Simulation summary

compound, symmetry, theory, total density of states (TDOS) at E_F [per eV per atom], band-structure Sommerfeld coefficient γ_band [mJ/(mol K²)], mass per unit volume [g/cc], N(E_F) with SOC [per eV per atom]
Ce6AmO12, "R-3, rhombohedral", r²SCAN+U, 1.16, 51.9, 7.18, 1.17